| Crystal | Space group | Method | Remark | Cell volume [Å³] | Number of atoms in the cell |
|---|---|---|---|---|---|
| tetragonal MnGa | I$\bar{4}$m2, #119 | PBEsol | not the ground state | 222.5 | 16 |